{"compound": "NbCr2TiO8", "space_group": "C222", "method": "HSEsol", "net spin moment [μ_B/atom]": 0.4}
{"compound": "Hg7CdZn24S32", "space_group": "Cm", "method": "r2SCANh", "net spin moment [μ_B/atom]": 0.0}
{"compound": "V4Ba3O13", "space_group": "C2/c", "method": "HSE06", "net spin moment [μ_B/atom]": 0.0}
{"compound": "V6AlS12", "space_group": "Imm2", "method": "r²SCAN", "net spin moment [μ_B/atom]": 0.5}
{"compound": "CeY3B4O12", "space_group": "R32", "method": "r2SCAN+U", "net spin moment [μ_B/atom]": 0.1}
{"compound": "Al2Fe5", "space_group": "R-3m", "system": "(0001) face, 11.6-Å-thick slab", "method": "HSE06", "net spin moment [μ_B/atom]": 1.9}
{"compound": "IrKCl6", "space_group": "F-43m", "method": "r2SCAN+rVV10", "net spin moment [μ_B/atom]": 0.2}
{"compound": "Hf2N2S", "space_group": "P-3m1", "method": "r2SCANh", "net spin moment [μ_B/atom]": 0.0}